DFT results

Compound	Space group	System	Functional	Remark	Result	experimental value
Ta3HfC2As2	P3m1	tin-on-arsenic substitution (next to 3 Hf and 3 Ta), substituted fraction x = 1/8	PBEsol	-	density of states within about 0.4 eV of the Fermi level 0.265 states/eV per atom	-
Fe3ZrB2	P6/mmm	nitrogen-on-boron substitution, substituted fraction x = 1/12	HSE06	-	density of states within about 0.4 eV of the Fermi level 0.406 states/eV per atom; spin polarisation near the Fermi level 0.02 %; net spin moment of the cell 45.69 μB; largest spin moment on one atom 2.679 μB	-
InCoHf2	P4/mmm	NM calculation	r2SCAN	-	density of states within about 0.4 eV of the Fermi level 1.001 states/eV per atom	-
C16 Zr2Rh	-	-	LDA (VWN)	-	density of states within about 0.4 eV of the Fermi level 1.247 states/eV per atom	-
Pd9Mn7	I4/mmm	-	PBEsol	not the ground state	density of states within about 0.4 eV of the Fermi level 0.485 states/eV per atom; spin polarisation near the Fermi level -19.82 %; largest spin moment on one atom 3.896 μB	-
Co7AgCuSn3	Imm2	-	HSE06	-	density of states within about 0.4 eV of the Fermi level 0.298 states/eV per atom; spin polarisation near the Fermi level -33.46 %; largest spin moment on one atom 2.127 μB	-
Si11C	P-4m2	neutral C vacancy, 48-atom cell	rev-vdW-DF2	-	density of states within about 0.4 eV of the Fermi level 0.090 states/eV per atom	-
Co2TiHfB6	Amm2	superlattice with a 1 + 1 repeat	PBEsol	-	density of states within about 0.4 eV of the Fermi level 0.265 states/eV per atom	-
delta-HfN	-	cadmium-on-hafnium substitution, Cd doping level: 6.25%	HISS	-	density of states within about 0.4 eV of the Fermi level 0.231 states/eV per atom	-
Cu5BiO5	C2/m	-	r2SCAN	-	density of states within about 0.4 eV of the Fermi level 0.567 states/eV per atom	-
BiIn3Au2Pd10	Pmmm	-	AM05	-	density of states within about 0.4 eV of the Fermi level 0.338 states/eV per atom	-
CuIr3La4	Pmm2	neutral iridium vacancy (site 3 of 3), cell size N_atoms = 32	optB88-vdW	-	density of states within about 0.4 eV of the Fermi level 0.620 states/eV per atom	-
MoMnAs	P42/mmc	-	AM05	-	density of states within about 0.4 eV of the Fermi level 0.531 states/eV per atom	-
LaYP2	R-3m	-	r2SCAN	-	density of states within about 0.4 eV of the Fermi level 0.091 states/eV per atom	-
V2IrRh	Cmmm	2 + 2 superlattice	MS1	-	density of states within about 0.4 eV of the Fermi level 0.633 states/eV per atom	-
Pt3Co	C2/m	↑↑↓	PBEsol	-	density of states within about 0.4 eV of the Fermi level 1.326 states/eV per atom; spin polarisation near the Fermi level -10.65 %; largest spin moment on one atom 1.946 μB; energy relative to the parallel start 55.48 meV per Co atom	Pt3Co (L1_2 ordered, Pm-3m): ordered moment = 1.64 μB (for Co, bulk, chemically ordered, polarized neutron scattering)
Ni2ZrHfSi2Ge2	Pmm2	superlattice with a 1 + 1 repeat	r2SCAN+rVV10	-	density of states within about 0.4 eV of the Fermi level 0.590 states/eV per atom	-
Pt5PdTe12	C2/m	-	HSE06+D3(BJ)	-	density of states within about 0.4 eV of the Fermi level 0.284 states/eV per atom	-
Nb5Ba2O9	P4/mmm	ruthenium-on-niobium substitution (5-fold site), substituted fraction x = 1/10	PBEsol	-	density of states within about 0.4 eV of the Fermi level 0.230 states/eV per atom	-
ordered Mo0.5W0.5B2	R3m	-	r2SCAN	-	density of states within about 0.4 eV of the Fermi level 0.277 states/eV per atom; energy relative to the R-3m order with 14% unlike pairs -0.419 meV/atom	-
InPdSr	P31m	neutral indium vacancy, cell size N_atoms = 27	PBEsol	-	density of states within about 0.4 eV of the Fermi level 0.538 states/eV per atom	-
NiCoZrHf	Amm2	-	PBEsol	-	density of states within about 0.4 eV of the Fermi level 0.784 states/eV per atom	-
ScTi2Co	P21/m	-	MS-PBEl	-	density of states within about 0.4 eV of the Fermi level 1.238 states/eV per atom	-
Nb5TaS6	P-31m	+3% biaxial (0001) strain at constant perpendicular cell length	LDA (VWN)	-	density of states within about 0.4 eV of the Fermi level 0.668 states/eV per atom	-